[GGA-PBEsol] Mg1 O7 Zn6 (space group No. 44): elastic Debye temperature θD = 406.4 K
[GGA-PBEsol] N2 Nb1 Y1 (space group No. 166): elastic Debye temperature θD = 659.7 K
[HSE] Cs1 Na2 O6 Rb1 Zr2 (space group No. 38): elastic Debye temperature θD = 280.4 K
[rVV10] H2 Hf1 S1 Se1 (space group No. 12): elastic Debye temperature θD = 198.5 K
[PET-MAD-S 1.6 (machine-learned potential)] Al6 As1 P5 (space group No. 21): elastic Debye temperature θD = 506.2 K
[GGA-PBEsol] Au2 Mg8 Pd1 (space group No. 71): elastic Debye temperature θD = 264.8 K
[r²SCAN] Ag1 Ba2 Pd3 Zn4 (space group No. 21): elastic Debye temperature θD = 163.3 K
[r²SCAN] Ca2 N2 Sn1 (space group No. 12): elastic Debye temperature θD = 447.1 K